When orthorhombic Sr4TlSn3 (Pmm2) is calculated with r2SCAN, the DOS at E_F with SOC is 0.27 per eV per atom.

We ran r2SCAN on the (11-21) surface of YMgAl (P-62m) (ending in 2 Al over 2 Y) and found that its vacuum work function is 3.93 eV.

We ran r2SCAN on hexagonal Li6MnSe4 (P63mc) and found that its mean Bader basin volume V_Bader of Li is 4.0 Å3, its mean Bader basin volume V_Bader of Mn is 14.0 Å3 and its mean Bader basin volume V_Bader of Se is 43.1 Å3.

When triclinic ZnInGaTe2S2 (P1) is calculated with r²SCAN+rVV10 shifted to the HSE06 gap, the long-wavelength refractive index is 2.67, the optical dielectric constant is 7.15, the index of refraction at 589 nm is 3.00, the static electronic birefringence is 0.119, the Δn(589 nm) is 0.271 and the absorption threshold for vertical transitions at α = 1 μm⁻¹ is 2.29 eV.

When BaPdCu5P2 (P4/mmm) is calculated with r2SCAN, the theoretical band gap is 0.00 eV.

We ran r2SCAN on Nb2V3Rh (P63/mmc) and found that its formation energy per atom is -0.25 eV/atom.

When tetragonal ScZr2MgN (P4/mmm) (+0.8% biaxial strain in the (001) plane) is calculated with HISS (remark: without LO-TO splitting), the highest-frequency Γ mode without LO–TO splitting is 535 1/cm.

When monoclinic Cs2Sn2As2Se (C2/m) is calculated with r²SCAN+rVV10, the volume is 36.5 A^3/atom.

When Li4SeS (I41/amd) is calculated with r²SCAN shifted to the HSE06 gap, the long-wavelength refractive index is 1.98, the optical dielectric constant is 3.93, the index of refraction at 589 nm is 2.04, the static electronic birefringence is 0.001, the Δn(589 nm) is 0.001 and the Abbe value is 24.

When triclinic C9H14O3 (P-1) is calculated with r²SCAN+rVV10, the elastic stiffness constant C45 is -0.2 GPa, the elastic stiffness constant C46 is -0.7 GPa and the elastic stiffness constant C56 is -2.3 GPa.

We ran r2SCAN on triclinic Sr4Zr4O11 (P1) (at 300 K) and found that its lattice thermal conductivity is 2.3 W/m-K, its lattice thermal conductivity κ_pure of isotopically pure material is 2.3 W/m-K, its phonon thermal conductivity κ_ph in grains of size 100 nm is 1.9 W/m-K, its phonon thermal diffusivity D_ph is 0.96 mm²/s, its constant-volume heat capacity is 2.36 MJ/(m³ K) and its heat-capacity-weighted anharmonic phonon linewidth as a percentage of frequency is 4.6.

We ran r2SCAN on LaNiGe (I41md) and found that its density of electronic states g(E) within roughly 0.2 eV on either side of the Fermi level is 0.720 states/eV per atom, its Drude plasma energy ħω_p averaged over directions is 2.705 eV, its ab-plane unscreened plasma frequency is 2.906 eV, its bare c-axis plasma frequency ω_p,c is 2.250 eV, its ρ_0λ averaged over transport directions is 22.56 10⁻¹⁶ Ω m² and its basal-plane resistivity scaling figure of merit (ρ_0λ) is 19.01 10⁻¹⁶ Ω m².

When tetragonal La2Cu4AuSn3 (P-4m2) is calculated with r2SCAN, the electronic density of states at the Fermi level N(E_F) is 0.44 per eV per atom.

When triclinic C12H14IN6O2S (P-1) is calculated with r²SCAN+rVV10, the per-atom electron population of the occupied N(2p) states is 3.7, the normalized first moment of the occupied N 2p projected density of states about the VBM is -6.12 eV, the per-atom electron population of the occupied S(3p) states is 1.3, the normalized first moment of the occupied S 3p projected density of states about the VBM is -8.12 eV, the per-atom electron population of the occupied I(5p) states is 5.7 and the normalized first moment of the occupied I 5p projected density of states about the VBM is -1.25 eV.

When orthorhombic SrY2S4 (Pnma) (at 300 K) is calculated with r2SCAN, the 50% thermal conductivity accumulation frequency at 100 nm grain size is 65 1/cm and the 90% thermal conductivity accumulation frequency at 100 nm grain size is 160 1/cm.

When monoclinic ScTi2O5 (Cc) is calculated with GW (G0W0@HSE06), the theoretical minimum direct energy gap is 1.76 eV, the theoretical band gap with SOC is 1.71 eV, the energy separation between the spin-up and spin-down valence band maxima is 3.77 eV, the energy separation between the spin-up and spin-down conduction band minima is 0.00 eV, the QP renormalization factor Z_VBM is 0.71 and the quasiparticle weight at the conduction band minimum is 0.74.

We ran PET-OMat-S (machine-learned potential) on rhombohedral SrNiCuAl (R3m) and found that its wavenumber of the lowest-lying optical phonon at the Brillouin zone centre (negative if imaginary) is 79.75 1/cm.

We ran r2SCAN on orthorhombic Ti2ZnGe3 (Amm2) and found that its per-atom electron population of the occupied Ge(4p) states is 3.0 and its E_F-referenced center of mass of the occupied Ge 4p partial DOS is -3.53 eV.

When the (112) face of tetragonal BaIrGe3 (I4mm) is calculated with r2SCAN, the surface energy is 0.90 J/m².

When triclinic LaVN3 (P1) is calculated with r2SCAN, the elastic stiffness constant C45 is -4.7 GPa, the elastic stiffness constant C46 is 1.2 GPa and the elastic stiffness constant C56 is -1.5 GPa.

We ran HSE06 on tetragonal Ba2AgCuSe2F2 (P-4m2) and found that its theoretical band gap is 2.41 eV.

When mobile holes (h⁺) in tetragonal TlAgI2 (I4/mcm) is calculated with HSE06 + SOC, the maximum PF/τ at room temperature is 6.8 ×10¹⁰ W/(m K² s), the maximum PF/τ at 600 K is 16 ×10¹⁰ W/(m K² s) and the maximum PF/τ at 900 K is 25 ×10¹⁰ W/(m K² s).

We ran r²SCAN+rVV10 on monoclinic Zr4GeTe4 (C2/m) and found that its V_zz(Ge) is 2.02 ×10²¹ V/m², its (V_xx − V_yy)/V_zz at the Ge site is 0.58, its absolute value of the nuclear quadrupole coupling constant of germanium is 9.56 MHz and its maximum germanium nuclear quadrupole resonance (NQR) frequency is 1.55 MHz.

We ran r²SCAN+U on the (110) face of tetragonal Ca2MnO4 (I4/mmm) (half a layer of O termination above Ca2MnO2, from the bulk band edges) and found that its surface electron affinity χ is 4.88 eV.

We ran r2SCAN on monoclinic CsPbAsO4 (P21/m) and found that its hole mass along the a-axis is 2.3 m0, its hole effective mass along the b axis is 2.7 m0 and its out-of-plane hole effective mass (⊥ ab) is 20 m0.

Experimentally, As (grey amorphous) has a band gap of 1.2 eV (300 K). When rhombohedral As (R-3m) is calculated with HSE06+D3(BJ), the theoretical band gap is 1.01 eV.

We ran r²SCAN+rVV10 on non-crystalline Si-N-H-O (19 at.% N, 10 at.% H and 8 at.% O, balance Si, ρ = 2.493 g/cm³) (remark: a learned potential made the glass) and found that its elastic modulus is 124.544 GPa, its average bond distance is 2.056 angstrom, its per-atom formation energy is -0.507 eV/atom and its hydrostatic stress (compression positive) is 1.739 GPa.

When tetragonal Rb2BaH4 (I-42d) is calculated with r²SCAN shifted to the HSE06 gap, the n(E ⊥ c) at 589 nm is 1.83 and the refractive index along the c axis at 589 nm is 1.85.

We ran r²SCAN+rVV10 on orthorhombic Ba4GeSiS8 (Pmc21) and found that its elastic stiffness constant C11 is 83.2 GPa, its elastic stiffness constant C12 is 19.1 GPa, its elastic stiffness constant C13 is 29.0 GPa, its elastic stiffness constant C22 is 50.7 GPa, its elastic stiffness constant C23 is 32.3 GPa and its elastic stiffness constant C33 is 80.6 GPa.

When tetragonal SmBiO2Br2 (P4mm) (1 + 1 superlattice) is calculated with HSE06+D3(BJ), the magnetization M is 0.83 μ_B/atom.

We ran r²SCAN+rVV10 and r²SCAN on orthorhombic SrAu2GeSe4 (I222) and found that its vibrational frequency with the highest IR intensity is 258 1/cm, its integrated intensity of the strongest infrared absorption band is 223 km/mol, its sum of IR intensities is 922 km/mol and its highest infrared-active longitudinal optical mode frequency is 279 1/cm.

We ran r²SCAN+rVV10 on P63/mmc Ti2AlC(0001) on Pnma LaFeO3(110) and found that its shortest film–substrate distance is 2.05 angstrom.